First-principles data

cinnabar HgTe; r2SCAN; unit cell volume (6 atoms) 196.7 Å³; volume per atom 32.79 Å³